Calculated properties

With DFT-PBEsol, we obtain for orthorhombic Ge4 Ti2 Y1 [Immm] a unit-cell volume (14 atoms) of 251.9 Å³. With DFT-HSE06, we obtain for orthorhombic Mg1 Mn1 S1 Te1 [Pmc2_1] a unit-cell volume (Z = 2) of 219.3 Å³. Calculations on hexagonal Hg1 S2 Ta1 [P-6m2] with DFT-PBE yield a unit-cell volume (Z = 1) of 95.56 Å³. Calculations on nickel with EAM (force field) yield a unit-cell volume of 43.60 Å³, a number of atoms in the cell of 4 and a volume per atom of 10.90 Å³.